compound  space group  functional  remark  energy of mixing from Mg2Si and Zn2Si in the Fm-3m structure [meV/atom]
MgZnSi  F-43m  DFT (LDA)  doubtful: it includes the strain energy of another functional's geometry  -5.594